Formula & Symmetry & System & Theory & Remark & Result \\
\hline
Y5Ir2O12 & No. 12 & - & r2SCAN meta-GGA & may be too low, without LO-TO splitting & maximum phonon frequency 717 cm-1 \\
La2Mn2Ge2N & No. 12 & - & r2SCAN meta-GGA & metallic, and in good metals electrons carry most of the heat & Pugh's ratio B/G 1.54; compressional wave velocity 4.79 km s⁻¹; transverse elastic wave velocity vt 2.82 km s⁻¹; Debye sound velocity vD 3.13 km s⁻¹; Debye temperature 346 K; glass limit of κ_lat 0.80 W/m-K \\
Pd3Pb4 & No. 166 & in the Pd3Sn4 lattice & SCAN & - & calculated Eg 0.00 eV \\
Fm-3m SrO(100) on P-3m1 Hf2N2S(01-11) & - & - & r²SCAN+rVV10 with HSE06 band edges & - & valence band offset of SrO with respect to Hf2N2S -1.16 eV; conduction band offset of SrO with respect to Hf2N2S 1.86 eV \\